First-principles data

Calculations on Fe3Ir4 (I4/mmm) with r2SCAN yield a Re(ε) at 633 nm of -11 and an optical dielectric constant (imaginary part, 633 nm) of 34. Calculations on intermetallic MgNiPdSn (F-43m) with r2SCAN yield a Re(ε) at 633 nm of 1.5 and an optical dielectric constant (imaginary part, 633 nm) of 7.3. With r2SCAN, we obtain for Ba2Pt4In3Sb (barium platinum indium antimonide) (P-4m2) a Re(ε) at 633 nm of -10 and an optical dielectric constant (imaginary part, 633 nm) of 15. With r2SCAN, we obtain for LaB2C (Pbam) a Re(ε) at 633 nm of 3.1 and an optical dielectric constant (imaginary part, 633 nm) of 11. Calculations on LaTcNiSi2 (lanthanum technetium nickel silicide) (I-4m2) with r2SCAN yield a Re(ε) at 633 nm of -2.7 and an optical dielectric constant (imaginary part, 633 nm) of 17. With r2SCAN, we obtain for intermetallic Fe5Ni4 (I4/mmm) a Re(ε) at 633 nm of -7.8 and an optical dielectric constant (imaginary part, 633 nm) of 22. With r2SCAN, we obtain for Ag2ZnInS4 (silver zinc indium sulfide) (I-4) a Re(ε) at 633 nm of 3.5 and an optical dielectric constant (imaginary part, 633 nm) of 0.60. Calculations on intermetallic Sc5Rh6In (Cmmm) with r2SCAN yield a Re(ε) at 633 nm of -4.3 and an optical dielectric constant (imaginary part, 633 nm) of 12.